When orthorhombic Mg4PdPt5 in Pmmm is calculated with r2SCAN, the DOS at the Fermi level is 0.39 per eV per atom. When triclinic ZnV2O6 in P-1 is calculated with r2SCAN shifted to the HSE06 gap, the RI (long-wavelength limit) is 2.28, the electronic dielectric constant is 5.20, the index of refraction at 589 nm is 2.38, the long-wavelength refractive-index anisotropy is 0.132, the Δn at 589 nm is 0.153 and the Abbe's number is 18.